compound	symmetry	method	remark	alloy formation enthalpy from the C2/m parent compounds ZrWSn2S8 and ZrWSn2Se8 [meV per atom]
S5Se3Sn2WZr	#1	PET-MAD-S 1.6 (machine-learned potential)	doubtful: the cell and its end members may not have kept one structure	-7.450